First-principles data

[SevenNet-l3i5 (machine-learned potential)] Sr5LaMg2Ag4 [I4/mmm]: volume of the conventional unit cell = 777.5 Å³, number of formula units Z = 2
[PBE] LaYAl2O6 [P4/mmm]: volume of the conventional unit cell (10 atoms) = 107.0 Å³
[r2SCAN] Na2RuTaO6 [P21/m]: conventional cell volume = 224.8 Å³, number of atoms in the cell = 20
[r2SCAN+U+rVV10] Bi-2201 (Sr₂Bi₂CuO₆) [Cccm, No. 66]: unit-cell volume = 694.3 Å³, number of atoms in the cell = 44
[PET-OMat-S (machine-learned potential)] Ge₃Pb₃C₂ [Cm, No. 8]: conventional cell volume = 354.5 Å³, number of formula units Z = 2
[PET-MAD-S 1.6 (machine-learned potential)] NbPSe [C2/m]: unit cell volume = 208.3 Å³, number of atoms in the cell = 12
[PET-OMat-S (machine-learned potential)] Ag2CuAl4 [Imm2]: unit-cell volume = 222.8 Å³, number of formula units Z = 2
[r2SCAN] CoSn₃Ge₈Te₁₂ [P1, No. 1]: cell volume (Z = 1) = 698.6 Å³
[r2SCAN] CuAg₃Hf₂P₄ [Cm, No. 8]: cell volume (20 atoms) = 358.0 Å³
[r2SCAN] Ca2AgIn [P4/mmm]: unit cell volume = 106.8 Å³, number of atoms in the cell = 4
[rev-vdW-DF2] MnBi₂Se₂Te₂ [R3m, No. 160]: cell volume V (hexagonal axes) = 603.2 Å³, number of formula units Z = 3
[PET-OMat-S+D3(BJ) (machine-learned potential)] C6H12N2PdS4 [P-1] (remark: doubtful: it relaxed to a cell whose proportions differ from the given one's by over 8%): cell volume = 277.6 Å³, number of atoms in the cell = 25